## CGe<sub>2</sub>Sn<sub>3</sub> (P3m1)
revPBE results
unit cell volume: 147.6 Å³
number of formula units Z: 1

## PtAu (R-3m)
DFT-PBE results
volume of the unit cell (hexagonal axes): 99.75 Å³
number of atoms in the cell: 6

## BiO<sub>6</sub>Pb<sub>2</sub>Ta (Fm-3m)
PET-OMat-S (machine-learned potential) results
cell volume V: 633.6 Å³
number of atoms in the cell: 40

## ScInAl2O6 (R3)
WC results
volume of the unit cell (hexagonal axes, Z = 3): 301.1 Å³

## Mn4Se3S (P-43m)
DFT-r2SCAN results
remark: not the ground state
unit-cell volume: 201.2 Å³
number of formula units Z: 1
volume per atom: 25.14 Å³

## CLiSc<sub>2</sub> (P-3m1)
DFT-r2SCAN results
conventional cell volume (Z = 1): 78.00 Å³
volume per atom: 19.50 Å³

## strontium peroxide (Pnma)
DFT-PBEsol results
volume of the unit cell: 205.6 Å³
number of formula units Z: 4
volume per atom: 17.13 Å³

## Fe<sub>5</sub>PtV<sub>2</sub> (C222)
MACE-MPA-0 (machine-learned potential) results
volume of the conventional unit cell (16 atoms): 200.0 Å³

## rock-salt tin selenide
rSCAN results
unit cell volume: 217.4 Å³
number of atoms in the cell: 8

## Ag2F5 (C2/m)
r2SCANh results
unit cell volume: 230.6 Å³
number of formula units Z: 2

## titanium azide trichloride (P-1)
r2SCAN+rVV10 results
conventional cell volume: 276.1 Å³
number of formula units Z: 2

## BaPb<sub>2</sub>S<sub>3</sub> (Immm)
DFT-PBEsol results
unit cell volume: 332.0 Å³
number of atoms in the cell: 12

## LaC<sub>3</sub>O<sub>6</sub>H<sub>3</sub> (R3m)
DFT-r2SCAN results
cell volume (hexagonal axes): 415.7 Å³
number of formula units Z: 3

## NiPtSrZn<sub>2</sub> (Cmcm)
DFT (LDA) results
unit cell volume (Z = 4): 347.0 Å³

## Al<sub>2</sub>SiSnSr (P3m1)
DFT-HSE06 results
cell volume V: 126.2 Å³
number of atoms in the cell: 5

## CoGaHgNi (Pmmm)
MACE-MPA-0 (machine-learned potential) results
remark: doubtful: it relaxed to a cell whose proportions differ from the given one's by over 8%
unit cell volume (4 atoms): 56.62 Å³
volume per atom: 14.16 Å³

## Ca<sub>2</sub>P<sub>2</sub>Zn (P6<sub>3</sub>/mmc)
DFT-r2SCAN results
conventional cell volume (10 atoms): 221.8 Å³

## GeMo<sub>2</sub>Si<sub>7</sub>Ta<sub>2</sub> (P4mm)
LAK results
conventional cell volume: 172.2 Å³
number of formula units Z: 1

## AgBr<sub>4</sub>K<sub>3</sub> (Pm-3m)
DFT-PBEsol results
cell volume (8 atoms): 250.7 Å³

## Pb2HgS3 (C2/m)
DFT-HSE06 results
unit cell volume: 312.0 Å³
number of formula units Z: 2

## Al<sub>3</sub>B<sub>5</sub>N<sub>8</sub> (P3m1)
DFT (LDA) results
unit cell volume: 152.1 Å³
number of formula units Z: 1

## AuCs<sub>3</sub>I<sub>5</sub>Li (Cm)
r2SCAN+rVV10 results
conventional cell volume (Z = 2): 824.0 Å³
volume per atom: 41.20 Å³

## Cs<sub>2</sub>HgTe<sub>2</sub> (I4/mmm)
DFT-r2SCAN results
cell volume V: 575.5 Å³
number of formula units Z: 2

## AuSn (Pm-3m)
PET-MAD-S 1.6 (machine-learned potential) results
unit-cell volume (2 atoms): 43.18 Å³

## HgCd3Se4 (P-43m)
r2SCAN-L results
volume of the conventional unit cell: 236.4 Å³
number of formula units Z: 1

## TaTiSi (P3212)
DFT-PBE results
volume of the unit cell: 144.5 Å³
number of formula units Z: 3
volume per atom: 16.06 Å³

## SiSn (Cm)
vdW-DF-C09 results
unit cell volume: 438.2 Å³
number of formula units Z: 8
volume per atom: 27.39 Å³

## BaIrCoB2 (I-4m2)
DFT-PBEsol results
remark: doubtful: it relaxed to a cell whose proportions differ from the given one's by over 8%
unit cell volume: 159.9 Å³
number of formula units Z: 2

## GeHgIn<sub>2</sub>Sr (I4mm)
DFT-PBEsol results
volume of the conventional unit cell (10 atoms): 259.5 Å³

## SnReS₄ (P3m1)
rev-vdW-DF2 results
conventional cell volume (6 atoms): 123.3 Å³
volume per atom: 20.54 Å³

## BaLaSi<sub>2</sub>Zn<sub>2</sub> (C2/m)
DFT-HSE06 results
conventional cell volume: 297.3 Å³
number of formula units Z: 2
volume per atom: 24.78 Å³

## Ag<sub>3</sub>Co<sub>3</sub>Sn<sub>2</sub> (P4mm)
DFT-PBEsol results
unit cell volume: 122.9 Å³
number of atoms in the cell: 8